First-principles data

Compound & Space group & Case & Functional & Result \\
\hline
SnCuNaS$_3$ & #11 & - & r2SCAN shifted to the HSE06 gap & calculated absorption onset relative to the band gap 0.01 eV; direct optical absorption onset E$_{onset}$ at 10 μm⁻¹ 2.06 eV; theoretical maximum power conversion efficiency of a 0.5 μm thick solar cell from direct absorption 26.3 % \\
C14H14AgN5O3 & P2/c & - & r2SCAN+rVV10 & d$_{NN}$(C–H) 1.08 angstrom; d$_{NN}$(O–N) 1.24 angstrom; d$_{NN}$(C–N) 1.30 angstrom; minimum C–C interatomic distance 1.38 angstrom; d$_{NN}$(Ag–N) 2.16 angstrom \\
Zn0.75Cd0.25TiO3 & R-3 & random alloy & r2SCAN & mixing energy 11.1 meV/atom; regular-solution coefficient of the mixing energy 0.295 eV per shared site; mass density 5.38 g/cm^3; excess volume relative to Vegard's law 0.2 % \\
InAg$_3$Y$_4$ & #166 & - & r2SCAN & reflectance at 450 nm 38 %; reflectance at 550 nm 42 %; reflectance at 633 nm 47 %; reflectance at 650 nm 47 % \\
InO$_6$RhSr$_3$ & R-3c & p-type carriers & HSE06 + SOC & (S²σ/τ)_max at room temperature 15 ×10¹⁰ W/(m K² s); (S²σ/τ)_max at T = 600 K 16 ×10¹⁰ W/(m K² s); (S²σ/τ)_max at T = 900 K 16 ×10¹⁰ W/(m K² s) \\
LaAsSe & #139 & - & r2SCAN+rVV10 & La 5d partial density of states at the Fermi level per eV per La atom 0.018; La 4f partial density of states at the Fermi level per eV per La atom 0.018; As 4s partial density of states at the Fermi level per eV per As atom 0.013; As 4p partial density of states at the Fermi level per eV per As atom 0.20; Se 4p partial density of states at the Fermi level per eV per Se atom 0.17 \\
Sc$_5$AgSe$_8$ & #216 & - & r2SCAN+rVV10 & average phonon frequency of the Ag atoms 89 1/cm; average phonon frequency of the Sc atoms 202 1/cm; average phonon frequency of the Se atoms 140 1/cm \\
Nb$_2$Ra$_2$O$_7$ & #36 & - & r2SCAN & average QTAIM charge of Ra 1.67 e; average QTAIM charge of Nb 2.76 e; average QTAIM charge of O -1.27 e \\